First-principles data

| Formula | Space group | Case | Theory | Remark | Result |
|---|---|---|---|---|---|
| Na₃PmDy₂Te₆ | C2/m | - | r²SCAN+rVV10 shifted to the HSE06 gap | 4f levels left out | calculated offset of the absorption onset above the band gap 1.06 eV; photon energy at which the direct absorption coefficient reaches 10 μm⁻¹ 2.88 eV; direct contribution to the absorption coefficient at 589 nm 0.00 per μm; ideal solar cell efficiency for a 0.5 μm thick absorber with direct absorption only 4.3 % |
| ZnMnGeO₄ | Pnma | - | r²SCAN+U | - | elastic compliance S11 at 0 K 8.95 1/TPa; elastic compliance S22 at 0 K 7.21 1/TPa; elastic compliance S33 at 0 K 4.77 1/TPa; elastic compliance S12 at 0 K -3.26 1/TPa; elastic compliance S13 at 0 K -1.67 1/TPa; elastic compliance S23 at 0 K -1.47 1/TPa |
| TlMnMoO6 | P312 | - | r²SCAN+U | - | saturation magnetization 0.34 T; spin polarization at the Fermi level -5 % |
| CaLaAuTe₃ | Cmcm | - | r²SCAN+rVV10 | - | VB1–VB2 splitting 0.00 eV |
| CdIn2Se3S | P1 | - | r²SCAN+rVV10 shifted to the HSE06 gap | - | refractive index extrapolated to infinite wavelength 2.52; electronic contribution to the dielectric constant 6.37; refractive index at 589 nm 2.85; long-wavelength refractive-index anisotropy 0.040; birefringence at a wavelength of 589 nm 0.089; photon energy at which the direct absorption coefficient reaches 1 μm⁻¹ 2.02 eV |
| Zr₂VCrGe₂ | Immm | - | DFT-LDA | - | net spin moment 0.0 Bohr magnetons per atom |
| La₂NiPdN | P4/mmm | - | r²SCAN | - | formation energy -0.9 eV/atom |
| Na₁₇Al₅O₁₆ | Cm | - | r²SCAN | - | bulk-to-shear modulus ratio 1.72; longitudinal sound velocity 6.77 km/s; transverse wave speed cT 3.87 km/s; mean acoustic wave velocity 4.30 km/s; Debye temperature 542 K; minimum lattice thermal conductivity 1.4 W/m·K |
| Sr2CaPd2Pt7 | R-3m | - | r²SCAN | - | unscreened plasma energy of the conduction electrons 3.49 eV; minimum principal-axis bare plasma energy ħω_p,min 1.81 eV; negative of the ratio of the real to the imaginary part of the permittivity at 633 nm 0.48; solar absorptance of an opaque sample 36 %; visible light transmittance of a 10 nm film 23 %; energy width ΔE of the hyperbolic window 0.00 eV |
| Co(0001) on top of Al-terminated 211 MAX-type Ti₂AlN(0001) | - | - | r²SCAN+rVV10 | this method failed its lab check | reversible work per unit area to separate the interface into two free surfaces 3.93 J m⁻²; work of adhesion (limited to the metal's work of cohesion) 3.93 J m⁻²; contact angle θ 57 degrees |
| Sr₂In₇ | P3̄m1 | - | r²SCAN | - | minimum In–In interatomic distance 3.01 angstrom; Sr–In nearest-neighbor distance 3.58 angstrom |
| Cs₂TlHCl₆ | I4mm | - | r²SCAN+rVV10 shifted to the HSE06 gap | - | ordinary index no at 589 nm (E ⊥ c) 1.86; refractive index along the c axis at 589 nm 1.80 |
| rock salt YSe | Fm3̄m | - | DFT-LDA | - | elastic modulus C44 14.86 GPa; Poisson's ratio (Hill) 0.322; longitudinal sound speed in the polycrystalline material 4.838 km/s; aggregate shear-wave velocity VS 2.478 km/s; Debye temperature from elastic constants 292.0 K |
| (001) Ti₆Mn₅Si surface | Pmmn | terminated by 2 Ti, with 2 Mn beneath and, on the other side, Mn-terminated, with Ti₂Si beneath | r²SCAN | - | average surface energy 1.89 J m⁻²; tensile surface stress averaged over both faces and all in-plane directions 0.0 N/m |
| melt-quenched amorphous HfO₂–Y₂O₃ (68.4 mol% HfO₂, 31.6 mol% Y₂O₃) | - | - | r²SCAN+rVV10 | a learned potential made the glass | harmonic cV at 100 K 0.141 J/g·K; harmonic cV at 150 K 0.210 J/g·K; harmonic cV at 200 K 0.263 J/g·K; harmonic cV at 250 K 0.302 J/g·K; harmonic cV at 300 K 0.329 J/g·K; harmonic cV at 400 K 0.363 J/g·K |
| ZnGeSe₃ | R3̄ | - | DFT-LDA | doubtful: it relaxed to a cell whose proportions differ from the given one's by over 8% | lowest zone-center optical phonon frequency (negative if imaginary) 54.00 1/cm |
| V₂GaC | P6₃/mmc | - | r²SCAN | - | elastic stiffness C11 350 GPa; elastic stiffness C12 76.5 GPa; elastic stiffness C13 131 GPa; elastic stiffness C33 327 GPa; elastic stiffness C44 153 GPa |
| KInS2 | I-4m2 | - | DSH | - | calculated energy gap 3.4 eV |
| Zn₂CoTa₂O₈ | C2/c | - | r²SCAN+U | - | ∂Eg/∂p -18.3 meV/GPa; calculated V(dE_g/dV) 2.75 eV; calculated change in the smallest direct energy gap per unit volumetric strain 2.40 eV; slope of ln(magnetic moment) vs. ln(volume) -0.02; modulus of hydrostatic compression 150 GPa |
| ordered SnI₁.₅Cl₀.₅ | C2/m | - | r²SCAN+rVV10 | - | ΔE_hull 32 meV/atom; cohesive energy 2.77 eV/atom; density 4.94 g/cm3; ΔHf (incl. SOC) -0.656 eV/atom |
| Ba7Mg2Au2 | Cmmm | - | r²SCAN | - | mean Bader charge on barium atoms 0.92 e; mean Bader charge on magnesium atoms -1.31 e; mean Bader charge on gold atoms -1.92 e |
| Ce₂O(PO₄)₂ | Cmce | - | r²SCAN | - | zz component of the Ce electric-field-gradient tensor in its principal axis system -11.1 ×10²¹ V/m²; asymmetry parameter η of the Ce EFG tensor 0.19; zz component of the P electric-field-gradient tensor in its principal axis system 1.75 ×10²¹ V/m²; asymmetry parameter η of the P EFG tensor 0.58 |
| ZrSb2 | Pnnm | (110) surface | r²SCAN | - | work function 4.5 eV |
| Zr₃SnP | Cmcm | - | r²SCAN | - | mean Bader charge on zirconium atoms 1.25 e; mean Bader charge on tin atoms -1.69 e; mean Bader charge on phosphorus atoms -2.06 e |